{"formula": "Co4 Hf1 Si2", "sg": "P42/mnm, no. 136", "xc": "r2SCAN", "Co–Si nearest-neighbor distance [Å]": 2.29, "Hf–Si nearest-neighbor distance [Å]": 2.75}
{"formula": "VW4Mo", "sg": "C2/m", "xc": "r2SCAN", "V–W nearest-neighbor distance [Å]": 2.70, "W–Mo nearest-neighbor distance [Å]": 2.72}
{"formula": "Cu2 Rb1 Se2 Tl1", "sg": "Cmcm, no. 63", "xc": "r2SCAN+rVV10", "Cu–Se nearest-neighbor distance [Å]": 2.26, "Tl–Cu nearest-neighbor distance [Å]": 3.08, "Rb–Se nearest-neighbor distance [Å]": 3.52}
{"formula": "Ag1 Ba1 H4 Na1", "sg": "P3m1, no. 156", "xc": "r2SCAN", "Ag–H nearest-neighbor distance [Å]": 1.77, "Na–H nearest-neighbor distance [Å]": 2.16, "Ba–H nearest-neighbor distance [Å]": 2.59}
{"formula": "Ge1 Ni7 P2", "sg": "I4/mmm, no. 139", "xc": "r2SCAN", "Ni–P nearest-neighbor distance [Å]": 2.21, "Ni–Ge nearest-neighbor distance [Å]": 2.51, "d_NN(Ni–Ni) [Å]": 2.51}
{"formula": "K4 O8 Tl1 Y3", "sg": "R-3m, no. 166", "xc": "r2SCAN", "Y–O nearest-neighbor distance [Å]": 2.30, "Tl–O nearest-neighbor distance [Å]": 2.35, "K–O nearest-neighbor distance [Å]": 2.73}
{"formula": "BaSn2Bi", "sg": "Cmcm", "xc": "r2SCAN+rVV10", "d_NN(Sn–Sn) [Å]": 3.05, "Sn–Bi nearest-neighbor distance [Å]": 3.26, "Ba–Bi nearest-neighbor distance [Å]": 3.51}
{"formula": "Cl8 Ga2 Mn1", "sg": "Pc, no. 7", "xc": "r2SCAN+U+rVV10", "Ga–Cl nearest-neighbor distance [Å]": 2.11, "Mn–Cl nearest-neighbor distance [Å]": 2.52}
{"formula": "Al1 Ga2 Pd4 Y1", "sg": "R-3m, no. 166", "xc": "r2SCAN", "Pd–Al nearest-neighbor distance [Å]": 2.45, "Pd–Ga nearest-neighbor distance [Å]": 2.52, "Y–Pd nearest-neighbor distance [Å]": 3.02}
{"formula": "B2 Co3 Sm1", "sg": "P6/mmm, no. 191", "xc": "r2SCAN", "Co–B nearest-neighbor distance [Å]": 2.08, "Sm–B nearest-neighbor distance [Å]": 2.94}
{"formula": "Er5 Sb3", "sg": "P63/mcm, no. 193", "xc": "r2SCAN+rVV10", "Er–Sb nearest-neighbor distance [Å]": 3.00, "d_NN(Er–Er) [Å]": 3.09}
{"formula": "Co2 Mg1 Y2", "sg": "Immm, no. 71", "xc": "r2SCAN", "d_NN(Co–Co) [Å]": 2.22, "Mg–Co nearest-neighbor distance [Å]": 2.74, "Y–Co nearest-neighbor distance [Å]": 2.95}
{"formula": "Sc4AuSiC2", "sg": "P-6m2", "xc": "r2SCAN", "Sc–C nearest-neighbor distance [Å]": 2.25, "Sc–Si nearest-neighbor distance [Å]": 2.88, "Sc–Au nearest-neighbor distance [Å]": 2.92}
{"formula": "Sc6 Y2 Zr1", "sg": "P-62m, no. 189", "xc": "r2SCAN", "Sc–Zr nearest-neighbor distance [Å]": 3.07, "Y–Sc nearest-neighbor distance [Å]": 3.21}
{"formula": "Cr1 Ir3 Y2", "sg": "R-3m, no. 166", "xc": "r2SCAN", "Cr–Ir nearest-neighbor distance [Å]": 2.58, "Y–Ir nearest-neighbor distance [Å]": 2.98}
{"formula": "Au1 Fe1 Ni6", "sg": "P4/mmm, no. 123", "xc": "r2SCAN", "Fe–Ni nearest-neighbor distance [Å]": 2.46, "d_NN(Ni–Ni) [Å]": 2.46, "Ni–Au nearest-neighbor distance [Å]": 2.54}
{"formula": "Ho6 O12 W1", "sg": "R-3, no. 148", "xc": "r2SCAN", "W–O nearest-neighbor distance [Å]": 1.94, "Ho–O nearest-neighbor distance [Å]": 2.17}
{"formula": "Rb2Co(H2P2O7)2·2H2O", "sg": "P-1, no. 2", "xc": "r2SCAN+U", "H–O nearest-neighbor distance [Å]": 0.98, "P–O nearest-neighbor distance [Å]": 1.50, "Co–O nearest-neighbor distance [Å]": 2.09, "Rb–O nearest-neighbor distance [Å]": 2.90}
{"formula": "Pd5SnSe2", "sg": "I4/mmm", "xc": "r2SCAN+rVV10", "Pd–Se nearest-neighbor distance [Å]": 2.50, "Pd–Sn nearest-neighbor distance [Å]": 2.81}
{"formula": "Ca1 F6 Ni1 Sr1", "sg": "P-31c, no. 163", "xc": "r2SCAN+U", "Ni–F nearest-neighbor distance [Å]": 2.02, "Ca–F nearest-neighbor distance [Å]": 2.24, "Sr–F nearest-neighbor distance [Å]": 2.44}
{"formula": "Co5 Cu1 Zr6", "sg": "Immm, no. 71", "xc": "r2SCAN", "Zr–Co nearest-neighbor distance [Å]": 2.78, "Zr–Cu nearest-neighbor distance [Å]": 2.80}
{"formula": "Hf1 Ru1 Ta2", "sg": "Immm, no. 71", "xc": "r2SCAN", "Hf–Ru nearest-neighbor distance [Å]": 2.77, "d_NN(Ta–Ta) [Å]": 2.78}
{"formula": "RbIn2CrBr6", "sg": "P21/c", "xc": "r2SCAN+U+rVV10", "Cr–Br nearest-neighbor distance [Å]": 2.52, "In–Br nearest-neighbor distance [Å]": 3.14, "Rb–Br nearest-neighbor distance [Å]": 3.35}
{"formula": "Bi1 Cd1 F6", "sg": "P-31c, no. 163", "xc": "r2SCAN", "Bi–F nearest-neighbor distance [Å]": 2.14, "Cd–F nearest-neighbor distance [Å]": 2.21}